Calculated properties

- AgCd2InS4 [I-42m]: r2SCAN+rVV10 average on-site harmonic force constant for silver 47 N/m, average on-site harmonic force constant for cadmium 97 N/m, average on-site harmonic force constant for indium 164 N/m, average on-site harmonic force constant for sulfur 132 N/m
- La2RhIn8 [P4/mmm]: r2SCAN meta-GGA average on-site harmonic force constant for lanthanum 121 N/m, average on-site harmonic force constant for rhodium 117 N/m, average on-site harmonic force constant for indium 70 N/m
- NaBiO2 [C2/c]: r2SCAN meta-GGA average on-site harmonic force constant for sodium 43 N/m, average on-site harmonic force constant for bismuth 257 N/m, average on-site harmonic force constant for oxygen 127 N/m
- Sr2MgAs2 [Cmc21]: r2SCAN+rVV10 average on-site harmonic force constant for strontium 74 N/m, average on-site harmonic force constant for magnesium 85 N/m, average on-site harmonic force constant for arsenic 93 N/m
- LuWO4Cl [P-1]: r2SCAN meta-GGA average on-site harmonic force constant for lutetium 198 N/m, average on-site harmonic force constant for tungsten 1052 N/m, average on-site harmonic force constant for oxygen 285 N/m, average on-site harmonic force constant for chlorine 71 N/m
- pyrite-type PtAs2: r2SCAN meta-GGA average on-site harmonic force constant for platinum 274 N/m, average on-site harmonic force constant for arsenic 224 N/m
- MgMnO3 [Pnma]: r2SCAN+U average on-site harmonic force constant for magnesium 140 N/m, average on-site harmonic force constant for manganese 443 N/m, average on-site harmonic force constant for oxygen 232 N/m
- AgGaSeS [Cc]: r2SCAN meta-GGA average on-site harmonic force constant for silver 46 N/m, average on-site harmonic force constant for gallium 162 N/m, average on-site harmonic force constant for selenium 134 N/m, average on-site harmonic force constant for sulfur 143 N/m
- V5S6 [P-31c]: r2SCAN meta-GGA average on-site harmonic force constant for vanadium 145 N/m, average on-site harmonic force constant for sulfur 159 N/m
- Cd2Si2AsP3 [C2]: r2SCAN meta-GGA average on-site harmonic force constant for cadmium 95 N/m, average on-site harmonic force constant for silicon 227 N/m, average on-site harmonic force constant for arsenic 179 N/m, average on-site harmonic force constant for phosphorus 188 N/m
- Sr3Ga3Ge2TaO14 [P321]: r2SCAN meta-GGA average on-site harmonic force constant for strontium 106 N/m, average on-site harmonic force constant for gallium 358 N/m, average on-site harmonic force constant for germanium 607 N/m, average on-site harmonic force constant for tantalum 491 N/m, average on-site harmonic force constant for oxygen 245 N/m
- CaTa2O6 [P4_2/mnm]: r2SCAN meta-GGA average on-site harmonic force constant for calcium 166 N/m, average on-site harmonic force constant for tantalum 455 N/m, average on-site harmonic force constant for oxygen 221 N/m
- K2Ni2(SO4)3 [P2_13]: r2SCAN+U average on-site harmonic force constant for potassium 30 N/m, average on-site harmonic force constant for nickel 180 N/m, average on-site harmonic force constant for sulfur 1251 N/m, average on-site harmonic force constant for oxygen 371 N/m
- Rb2MnBr4 [I4/mmm]: r2SCAN+U+rVV10 average on-site harmonic force constant for rubidium 21 N/m, average on-site harmonic force constant for manganese 76 N/m, average on-site harmonic force constant for bromine 45 N/m
- Ba2ZnSbN [P21/m]: r2SCAN+rVV10 average on-site harmonic force constant for barium 70 N/m, average on-site harmonic force constant for zinc 128 N/m, average on-site harmonic force constant for antimony 87 N/m, average on-site harmonic force constant for nitrogen 111 N/m
- Cs2CO3 [P2_1/c]: r2SCAN meta-GGA average on-site harmonic force constant for cesium 38 N/m, average on-site harmonic force constant for carbon 837 N/m, average on-site harmonic force constant for oxygen 342 N/m
- Bi2Se3 [P2_1/m]: r2SCAN+rVV10 average on-site harmonic force constant for bismuth 86 N/m, average on-site harmonic force constant for selenium 71 N/m
- Ba2Cu3VS6 [C2/c]: r2SCAN meta-GGA average on-site harmonic force constant for barium 38 N/m, average on-site harmonic force constant for copper 79 N/m, average on-site harmonic force constant for vanadium 376 N/m, average on-site harmonic force constant for sulfur 127 N/m
- CuPt-ordered GaAlAs2: r2SCAN meta-GGA average on-site harmonic force constant for gallium 150 N/m, average on-site harmonic force constant for aluminum 163 N/m, average on-site harmonic force constant for arsenic 179 N/m
- Rb2CdP2O7 [P2_1/c]: r2SCAN meta-GGA average on-site harmonic force constant for rubidium 36 N/m, average on-site harmonic force constant for cadmium 155 N/m, average on-site harmonic force constant for phosphorus 1006 N/m, average on-site harmonic force constant for oxygen 339 N/m
- AgCrSnSe4 [Imma]: r2SCAN meta-GGA average on-site harmonic force constant for silver 58 N/m, average on-site harmonic force constant for chromium 151 N/m, average on-site harmonic force constant for tin 135 N/m, average on-site harmonic force constant for selenium 120 N/m
- scottyite (BaCu2Si2O7): r2SCAN meta-GGA average on-site harmonic force constant for barium 78 N/m, average on-site harmonic force constant for copper 238 N/m, average on-site harmonic force constant for silicon 708 N/m, average on-site harmonic force constant for oxygen 299 N/m
- Mn4P6ON12 [I-43m]: r2SCAN meta-GGA average on-site harmonic force constant for manganese 134 N/m, average on-site harmonic force constant for phosphorus 777 N/m, average on-site harmonic force constant for oxygen 139 N/m, average on-site harmonic force constant for nitrogen 449 N/m
- TlAg2AsS4 [I222]: r2SCAN meta-GGA average on-site harmonic force constant for thallium 25 N/m, average on-site harmonic force constant for silver 44 N/m, average on-site harmonic force constant for arsenic 286 N/m, average on-site harmonic force constant for sulfur 114 N/m